Calculated properties

formula; space group; functional; result
CsAgPtBr6; P312; r2SCAN + SOC; "hole-band spin splitting 12 meV; conduction band spin-splitting energy 9 meV"
La3As2O7Cl; P42/mnm; r2SCAN + SOC; "hole-band spin splitting 0.00 meV; coefficient α of the SOC-induced valence-band spin splitting 0.00 eV Å; conduction band spin-splitting energy 0.00 meV; spin-splitting coefficient αCB 0.00 eV Å"
Ba2LaInTe5; Cmc21; r2SCAN + SOC; "hole-band spin splitting 0.00 meV; coefficient α of the SOC-induced valence-band spin splitting 0.19 eV Å; conduction band spin-splitting energy 11 meV; spin-splitting coefficient αCB 0.61 eV Å"
RbPaTiO5; C2/c; r2SCAN + SOC; "hole-band spin splitting 0.00 meV; coefficient α of the SOC-induced valence-band spin splitting 0.00 eV Å; conduction band spin-splitting energy 0.00 meV; spin-splitting coefficient αCB 0.00 eV Å"